First-principles data

Meep, on r2SCAN predicts that Hf₂CN in R3̄m has a wire grid's extinction ratio at 193 nm of 31.5 dB and a wire grid's transmittance at 193 nm of 26 %.